Simulation summary

[r2SCAN] Ru5PtGa6 (space group Immm): density of states at the Fermi level with spin-orbit coupling = 0.50 per eV per atom
[r2SCAN+rVV10] RhGe2Te2Se2 (space group C2/m): density of states at the Fermi level with spin-orbit coupling = 0.31 per eV per atom
[r2SCAN] iridium boride (IrB₃) (space group P6̄m2): density of states at the Fermi level with spin-orbit coupling = 0.38 per eV per atom, binding energy per atom relative to free atoms (SOC included) = 6.24 eV per atom
[r2SCAN+rVV10] rubidium protactinium neptunium telluride (Rb₃PaNp₂Te₆) (space group C2/m): density of states at the Fermi level with spin-orbit coupling = 0.50 per eV per atom
[r2SCAN] zirconium iridium selenide (Zr₆IrSe₂) (space group P6̄2m): density of states at the Fermi level with spin-orbit coupling = 0.51 per eV per atom
[r2SCAN] intermetallic Pt₉In₂Bi (space group P4/mmm): density of states at the Fermi level with spin-orbit coupling = 0.48 per eV per atom
[r2SCAN] MgMn4Sn6 (space group I-42m): density of states at the Fermi level with spin-orbit coupling = 0.44 per eV per atom
[r2SCAN] HfTi₂Ni₂Pd₂As₄ (space group Pm): density of states at the Fermi level with spin-orbit coupling = 0.13 per eV per atom
[r2SCAN] intermetallic FeNi₁₄Ir (space group Amm2): density of states at the Fermi level with spin-orbit coupling = 1.03 per eV per atom, binding energy per atom relative to free atoms (SOC included) = 4.69 eV per atom
[r2SCAN] intermetallic RhAu₄Zn₅ (space group P4/mmm): density of states at the Fermi level with spin-orbit coupling = 0.25 per eV per atom
[r2SCAN] intermetallic Ti₆Pd₅Pt (space group Immm): density of states at the Fermi level with spin-orbit coupling = 0.79 per eV per atom
[r2SCAN] Ba2IrPtGe (space group P4/nmm): density of states at the Fermi level with spin-orbit coupling = 0.30 per eV per atom
[r2SCAN] intermetallic Sr₂PtGa₂ (space group C2/m): density of states at the Fermi level with spin-orbit coupling = 0.65 per eV per atom
[r2SCAN] intermetallic Pd₆Pt₂Al (space group P4₂/mnm): density of states at the Fermi level with spin-orbit coupling = 1.14 per eV per atom
[r2SCAN+rVV10] nickel platinum telluride (NiPtTe₂) (space group P3m1): density of states at the Fermi level with spin-orbit coupling = 0.64 per eV per atom
[r2SCAN+rVV10] Y3ZrSb4 (space group Cmmm): density of states at the Fermi level with spin-orbit coupling = 0.29 per eV per atom
[r2SCAN] TaNb2Rh (space group P42/mmc): density of states at the Fermi level with spin-orbit coupling = 0.50 per eV per atom, binding energy per atom relative to free atoms (SOC included) = 6.70 eV per atom
[r2SCAN] intermetallic SrLa₂Ir (space group R3m): density of states at the Fermi level with spin-orbit coupling = 0.80 per eV per atom
[r2SCAN] nickel iridium germanide (NiIrGe₂) (space group Pmn2₁): density of states at the Fermi level with spin-orbit coupling = 0.17 per eV per atom
[r2SCAN] titanium gold carbide (Ti₅Au₂C₃) (space group R3̄m): density of states at the Fermi level with spin-orbit coupling = 0.68 per eV per atom
[r2SCAN+rVV10] La₄As₂TeSe (space group P2/m): density of states at the Fermi level with spin-orbit coupling = 0.41 per eV per atom
[r2SCAN] Sc₂MgAu₂Zn₂Al (space group P4̄m2): density of states at the Fermi level with spin-orbit coupling = 0.26 per eV per atom
[r2SCAN] lithium antimonide (Li₂Sb) (space group P6̄2c): density of states at the Fermi level with spin-orbit coupling = 0.19 per eV per atom
[r2SCAN] intermetallic NiRuIr₂ (space group Pmmm): density of states at the Fermi level with spin-orbit coupling = 1.07 per eV per atom, binding energy per atom relative to free atoms (SOC included) = 5.87 eV per atom